1. α-B (space group R-3m): PBEsol conventional cell volume (hexagonal axes, 36 atoms) 257.7 Å³
2. Ta2AuSi (space group P4/mmm): rVV10 conventional cell volume (Z = 1) 67.40 Å³
3. Al12Cr (space group Im-3): r2SCAN conventional cell volume 414.1 Å³, number of atoms in the cell 26, volume per atom 15.93 Å³
4. Be4Ni5Si2 (space group Immm): r2SCAN conventional cell volume 216.0 Å³, number of atoms in the cell 22